CsCl-type RhHf by PBE → unit cell volume 35.10 Å³, number of atoms in the cell 2
cubic Hg₃Te₂Cl₂ (I2₁3) by r2SCAN → unit cell volume 847.0 Å³, number of atoms in the cell 28
tetragonal AlAg₂Cu (I4/mmm) by LDA → unit cell volume (8 atoms) 114.9 Å³
tetragonal MoZrO₅ (I4mm) by r2SCAN → unit cell volume (Z = 2) 271.9 Å³, volume per atom 19.42 Å³